orthorhombic Pd2SnSb [Pbcm, no. 57]
functional: r2SCAN
unit cell volume: 325.1 Å³
number of formula units Z: 4

orthorhombic HfTiV2N4 [Pmm2, no. 25]
functional: PBEsol
unit cell volume: 75.94 Å³
number of atoms in the cell: 8

Zr6GaZn [P-6m2]
functional: vdW-DF-cx
unit cell volume (8 atoms): 160.0 Å³
volume per atom: 20.00 Å³

trigonal MgYAlPb2 [P3m1, no. 156]
functional: WC
unit cell volume: 133.9 Å³
number of formula units Z: 1

orthorhombic ZnMg3SeS3 [Pmm2, no. 25]
functional: PET-MAD-S 1.6 (machine-learned potential)
unit cell volume (8 atoms): 181.8 Å³
volume per atom: 22.72 Å³

trigonal BaMn2F6 [P-31m, no. 162]
functional: HSE06
unit cell volume (Z = 1): 151.6 Å³

BeCu2F4 [I-42m]
functional: PBEsol
unit cell volume: 156.9 Å³
number of atoms in the cell: 14

trigonal Mg4CdZnO6 [P-3m1, no. 164]
functional: vdW-DF3-opt2
unit cell volume: 121.6 Å³
number of atoms in the cell: 12

cubic TaGe [F-43m, no. 216]
functional: PET-OMAD-S (machine-learned potential)
unit cell volume: 192.6 Å³
number of atoms in the cell: 8
volume per atom: 24.07 Å³

triclinic VTa2Nb2 [P-1, no. 2]
functional: PET-OMAD-S (machine-learned potential)
unit cell volume: 83.74 Å³
number of formula units Z: 1

CaPtSe3 [P63/mmc]
functional: r2SCAN
unit cell volume (Z = 2): 252.2 Å³
volume per atom: 25.22 Å³

tetragonal SrCo2GeP [I4mm, no. 107]
functional: r2SCAN+rVV10
unit cell volume (Z = 2): 168.8 Å³

trigonal Sc3Sb2Se [P-3m1, no. 164]
functional: r2SCAN+rVV10
unit cell volume: 140.5 Å³
number of formula units Z: 1

trigonal K3TmSb2O6 [P-3m1, no. 164]
functional: r2SCAN
unit cell volume: 220.1 Å³
number of atoms in the cell: 12

cubic Pd3Ga [Pm-3m, no. 221]
functional: PBE
unit cell volume (4 atoms): 60.30 Å³

AgZn2 [P-3m1]
functional: PET-OMat-S (machine-learned potential)
unit cell volume (3 atoms): 48.21 Å³
volume per atom: 16.07 Å³

Ru2CuAl3 [P4/mmm]
functional: PBEsol
unit cell volume (Z = 1): 78.69 Å³
volume per atom: 13.11 Å³

monoclinic Cd3Al3Bi3SeS2 [Cm, no. 8]
functional: r2SCAN
unit cell volume (Z = 2): 701.7 Å³

monoclinic Cu2MnSnTeSe3 [Cm, no. 8]
functional: r2SCAN+rVV10
unit cell volume: 394.1 Å³
number of formula units Z: 2

rhombohedral LiHoSe2 [R-3m, no. 166]
functional: r2SCAN
unit cell volume (hexagonal axes): 275.5 Å³
number of atoms in the cell: 12

BaTiS3 [R-3c]
functional: r2SCAN
unit cell volume (hexagonal axes): 671.7 Å³
number of formula units Z: 6

rhombohedral La2Ru3Ge [R-3m, no. 166]
functional: r2SCAN
unit cell volume (hexagonal axes): 339.3 Å³
number of atoms in the cell: 18

ScAl3O6 [R3]
functional: r2SCAN
unit cell volume (hexagonal axes, 30 atoms): 276.3 Å³

cubic ScZrRuCu [F-43m, no. 216]
functional: r2SCAN
unit cell volume: 272.0 Å³
number of atoms in the cell: 16
volume per atom: 17.00 Å³